First-principles data

C₂₆H₂₀N₂O₂S₄ in P1̄ by DFT-HSE06 -> calculated Eg (direct) 1.44 eV, calculated band gap including spin-orbit coupling 1.34 eV